Simulation summary

Crystal; Symmetry; Functional; Calculated least direct gap [eV]
Cu2PtO4; C2/m; HSE06; 1.43